## C54-titanium disilicide
r²SCAN results
volume of the conventional unit cell: 335.2 Å³
number of formula units Z: 8

## rhombohedral Cd1 Mg1 Se1 Te1 (space group R3m, No. 160)
r²SCAN results
cell volume (hexagonal axes): 369.6 Å³
number of formula units Z: 3

## Mn3Co2NiPb6 (space group Cmmm)
MACE-MPA-0 (machine-learned potential) results
volume of the conventional unit cell (Z = 2): 494.6 Å³
volume per atom: 20.61 Å³

## monoclinic Co2P2O7 (cobalt(II) pyrophosphate) (space group P2_1/c, No. 14)
PET-OMat-S (machine-learned potential) results
unit cell volume: 242.1 Å³
number of formula units Z: 2

## monoclinic Mo1 Nb1 S8 Sn2 (space group C2/m, No. 12)
r²SCAN results
cell volume V (24 atoms): 546.6 Å³

## half-Heusler TiFeSb
r²SCAN results
volume of the conventional unit cell: 215.8 Å³
number of atoms in the cell: 12

## Heusler MoCo2Si
vdW-DF-cx results
remark: doubtful
unit-cell volume: 189.2 Å³
number of atoms in the cell: 16

## monoclinic Ag2 Ba1 Cl6 Cs2 (space group C2/m, No. 12)
r²SCAN+rVV10 results
volume of the unit cell: 742.9 Å³
number of formula units Z: 2

## BaRhCoSn2 (space group P4/nmm)
r²SCAN results
volume of the unit cell (10 atoms): 223.9 Å³

## orthorhombic Mn2 O12 Sn1 Ti3 (space group Cmm2, No. 35)
r²SCANh results
unit-cell volume (36 atoms): 366.5 Å³

## tetragonal Ag1 C2 K1 (space group P4/mmm, No. 123)
r²SCAN results
conventional cell volume (Z = 1): 95.77 Å³

## WO3 (space group P4/nmm)
CHGNet 0.3.0 (machine-learned potential) results
cell volume V: 115.8 Å³
number of formula units Z: 2